Computed values

Hg2SiSeS3 in P1 / LMBJ / electron effective mass 0.29 m₀
Ba4SnS5 in No. 79 / r²SCAN+rVV10 / electron effective mass 0.49 m₀
MgZnSe2 in Pmc21 / DFT (PBEsol) / electron effective mass 0.14 m₀
KBiCd2F8 in No. 47 / r2SCAN meta-GGA / electron effective mass 0.88 m₀